compound  space group  theory  remark  result
Ba2STe  P63/mmc  r2SCAN+rVV10  -  energy above hull (E_hull) 61 meV per atom; E_coh per atom 4.73 eV atom⁻¹; density 4.78 g/cm^3; E_form (SOC) -2.217 eV atom⁻¹
Rh3SiZn2  Cmmm  r2SCAN  -  ħω_p 4.94 eV; root mean square (RMS) electron velocity on the Fermi surface 7.37 ×10⁵ m/s; product of resistivity and mean free path 16.7 ×10⁻¹⁶ Ω m²; minimum plasma energy ħω_p 4.76 eV; plasma frequency along the direction where it is highest 5.10 eV; resistivity–mean free path product along the best axis 15.8 ×10⁻¹⁶ Ω m²
RbPb2CeCl8  P2/m  r2SCAN+U  -  Ce-site μ_spin magnitude (incl. SOC) 0.98 μ_B; net μ_spin (SOC) 0.99 μB per formula unit
Mn4TiW  P-3m1  MACE-MPA-0 (machine-learned potential)  without LO-TO splitting  highest-frequency Γ mode without LO–TO splitting 276 1/cm
Au2Mn  Pnma  r2SCAN  -  Mn 3d PDOS per atom integrated over occupied states 5.4; DOS-weighted average of E − E_F over occupied Mn 3d states -3.67 eV; Au 5d PDOS per atom integrated over occupied states 9.7; DOS-weighted average of E − E_F over occupied Au 5d states -4.92 eV
Bi2GeTe3Y6  C2/m  r2SCAN+rVV10  -  D(E_F) with spin-orbit interaction 0.34 per eV per atom
CuNiMnTe3  P21/m  r2SCAN+rVV10  -  magnitude of C_Q(Ni) 4.79 MHz; highest ν_NQR(Ni) 2.42 MHz; EFG tensor eigenvalue V_zz for Mn -1.38 ×10²¹ V/m²; quadrupole asymmetry parameter for manganese 0.30; magnitude of C_Q(Mn) 11.0 MHz; highest ν_NQR(Mn) 3.25 MHz
ErNa3S6Y2  C2/m  r2SCAN shifted to the HSE06 gap  -  n_∞ 2.20; ε_∞ 4.84; refractive index n (λ = 589 nm) 2.30; Δn (long-wavelength limit) 0.106; birefringence Δn at 589 nm 0.131; Abbe number 16
In3Mg3PtRh2  P-62m  r2SCAN  -  ħω_p 4.51 eV; root mean square (RMS) electron velocity on the Fermi surface 5.88 ×10⁵ m/s; product of resistivity and mean free path 15.1 ×10⁻¹⁶ Ω m²; minimum plasma energy ħω_p 3.88 eV; plasma frequency along the direction where it is highest 4.79 eV; resistivity–mean free path product along the best axis 14.0 ×10⁻¹⁶ Ω m²
Rb2NaEuBr6  Fm-3m  HSE06  -  computed smallest direct band-gap energy E_g,dir 1.62 eV
HfO4Zr  R-3m  SevenNet-l3i5 (machine-learned potential)  -  enthalpy of formation -3.37 eV atom⁻¹
CsO6SbTi2  R3  r2SCAN  -  average volume per atom 18.0 Å3/atom